Simulation summary

r2SCAN+rVV10 gives Sr4SnSe5 in I4 a mean on site force constant (Sr) of 76 N/m, a mean on site force constant (Sn) of 55 N/m and a mean on site force constant (Se) of 72 N/m. rigid-ion Morse (force field) predicts that GeO3Zn ilmenite (-1.5% biaxial strain in the (11-20) plane) has a volume of 9.5 Å³/atom.